Task: estimate the HSE06 with r²SCAN's spin-orbit shift result for SiH on MoS2.
Answer: computed energy gap of the bottom layer 2.074 eV and computed energy gap of the top layer 2.907 eV

Q: What does HSE06 with r²SCAN's spin-orbit shift give for SnS on GeI2?
A: The computed energy gap of the bottom layer is 2.66 eV and the computed energy gap of the top layer is 2.13 eV.

Task: estimate the HSE06 with r²SCAN's spin-orbit shift result for HgI2/ZrNCl bilayer.
Answer: computed energy gap of the bottom layer 2.88 eV and computed energy gap of the top layer 2.56 eV